Ag2La3Zn (P4/mmm, No. 123) / PET-MAD-S 1.6 (machine-learned potential) / unit-cell volume 162.1 Å³ / number of formula units Z 1
TiNi (P-6m2) / DFT (PBE) / conventional cell volume 27.58 Å³ / number of atoms in the cell 2 / volume per atom 13.79 Å³